Calculated properties

With PBEsol+SOC, we obtain for cubic GeSe an energy of formation of -0.25 eV/atom. Experiment gives GeSe (Pnma) a formation enthalpy of -50.3 kJ/mol (298.15 K).

Calculations on B4IrMo5 (P4/m) with r2SCAN meta-GGA yield a density of 10.53 g/cm³, an energy above competing phases of 123 meV/atom, a cohesive energy of 6.35 eV/atom and a states at Fermi level of 0.63 per eV per atom.

With r2SCAN meta-GGA, we obtain for Sr2AgZn4Si3 (P-4m2) a volume of 19.4 Å³/atom.

Calculations on In(IO3)2(OH)·H2O (P-1) with r2SCAN+rVV10 yield an elastic constant (C11) of 73.5 GPa, an elastic constant (C12) of 17.7 GPa, an elastic constant (C13) of 17.5 GPa, an elastic constant (C22) of 60.1 GPa, an elastic constant (C23) of 23.1 GPa and an elastic constant (C33) of 96.0 GPa.

Calculations on CsRbCl2 (P4/mmm) with HSE06 hybrid DFT yield a calculated band gap of 6.46 eV.

Calculations on BGaHfO5 (P-1) with r2SCAN meta-GGA yield a calculated least direct gap of 5.15 eV.

Calculations on CuLa3N3 (P4/mmm) with MACE-MPA-0 (machine-learned potential) yield a bulk modulus of 102 GPa.

With HSE06 hybrid DFT, we obtain for Ag4PdY (R3m) an energy of formation of -0.33 eV/atom.

Calculations on PdAuSn4 (P4/mmm) with r2SCAN meta-GGA yield a volume of 24.0 Å³/atom.

With r2SCAN + spin-orbit coupling, we obtain for holes in the valence band of Ag2GeMgS4 (Pmn2_1) a Seebeck coefficient at 300 K (doping 1e+18 per cm³) of 573 μV/K, a Seebeck coefficient at 300 K (doping 1e+19 per cm³) of 376 μV/K, a Seebeck coefficient at 300 K (doping 1e+20 per cm³) of 196 μV/K and a Seebeck coefficient at 300 K (doping 1e+21 per cm³) of 72 μV/K.

With HSEsol, we obtain for B2FeRe (Amm2) a calculated band gap of 0.00 eV.

With Boltzmann equation in PET-MAD, on a structure that the potential relaxed and DFT didn't, we obtain for Ru2SbY (Fm-3m) (temperature: 300) (remark: without scattering by electrons) a mean lattice thermal conductivity at 300 K by the Boltzmann equation in a learned potential of 12.36 W/(m K), a lattice thermal conductivity in its best direction at 300 K by the Boltzmann equation in a learned potential of 12.36 W/(m K), a lattice thermal conductivity in its worst direction at 300 K by the Boltzmann equation in a learned potential of 12.36 W/(m K), a ratio of the best direction's lattice thermal conductivity to the worst's at 300 K by the Boltzmann equation in a learned potential of 1.00, a mean lattice thermal conductivity with one isotope of each element at 300 K by the Boltzmann equation in a learned potential of 13.83 W/(m K) and a lattice thermal conductivity along a at 300 K by the Boltzmann equation in a learned potential of 12.36 W/(m K).

Calculations on CCoInMn2 (P4/mmm) with r2SCAN meta-GGA yield a resistivity times mean free path along worst axis of 20.5 ×10⁻¹⁶ Ω m² and a spin polarisation of current of -2 %.

Calculations on B24CSi (P-4n2) with r2SCAN meta-GGA yield a shear modulus of 215 GPa and a Young's modulus of 480 GPa.

Calculations on a neutral Pt-on-In antisite defect in In2Pt9W (P4/mmm) (24-atom supercell, elemental reference states) with r2SCAN meta-GGA yield a defect formation energy of 1.83 eV.

With SevenNet-l3i5 (machine-learned potential), we obtain for Ga4NdSb2Y (P4/mmm) (1/1 SL) a bulk modulus of 55 GPa.

Calculations on Cl12Mg5V (C2/m) with r2SCAN+U+rVV10 shifted to the HSE06 gap yield a refractive index at 589 nm (perpendicular to the ab plane) of 1.71, a refractive index at 589 nm (at 27° from b) of 1.74 and a refractive index at 589 nm (at 27° from a) of 1.74.

With r2SCAN+rVV10, we obtain for DyK3La2Te6 (C2/m) a distance to the next valence band of 0.00 eV.

Calculations on IrLa6Rh (P-31c) with r2SCAN meta-GGA yield an energy of formation of -0.45 eV/atom.

With PET-OMat-S (machine-learned potential), we obtain for Mo3Nb4W2 (P-3m1) ((0001) in-plane biaxial strain of +1%) a volume of 17.0 Å³/atom.

With HLE17, we obtain for the (001) surface of AgAl3 (P4/nmm) (15.8 Å film) a density of states within about 0.2 eV of the Fermi level of 0.375 states/eV per atom.

Calculations on AgNaO8Tc2 (P-3m1) with r2SCAN shifted to the HSE06 gap yield a refractive index at long wavelengths of 2.05, an electronic permittivity of 4.19, a refractive index at 589 nm of 2.15, a birefringence at long wavelengths of 0.048, a birefringence at 589 nm of 0.070 and a Abbe number of 13.

With PET-OMAD-S (machine-learned potential), we obtain for InSe (Pnnm) a volume of 25.6 Å³/atom.

Calculations on MgLiTe2 (Amm2) with r2SCAN meta-GGA yield a volume of 28.3 Å³/atom.

Calculations on monolayer BN stacked on monolayer ZrNI with r2SCAN+rVV10 with HSE06 band edges yield an electron barrier from the lower sheet into the upper of 3.13 eV.

Calculations on BaSiZn3 (I4mm) with HSE06 hybrid DFT yield a density of states within about 0.2 eV of the Fermi level of 0.340 states/eV per atom.

Calculations on O12PaTe3Tl2 (R-3m) with r2SCAN meta-GGA yield a states at Fermi level with spin-orbit coupling of 0.09 per eV per atom.

With DFT (PBEsol), we obtain for CN3Nb2Ti2 (Amm2) an elastic Debye temperature of 739.5 K.

Calculations on MnTiO4 (P4/m) with r2SCAN+U yield a largest atomic moment of 2.64 μB, a magnetisation of 0.00 T and a lead of parallel spins over the best other order of -10 meV per magnetic atom.

With r2SCAN meta-GGA, we obtain for CaPd3Sb (Imma) a states at the Fermi level of 0.27 per eV per atom.

With r2SCAN with the coupling to phonons, we obtain for N3Ti4 (C2/m) a Sommerfeld coefficient γ in r2SCAN of 11.53 mJ/(mol K²).

With r2SCAN meta-GGA, we obtain for Sr3(BO3)2 (R-3c) (at 300 K) a lattice thermal conductivity within one 100 nm grain (a) of 1.3 W/(m K), a lattice thermal conductivity within one 100 nm grain (b) of 1.3 W/(m K) and a lattice thermal conductivity within one 100 nm grain (c) of 1.2 W/(m K).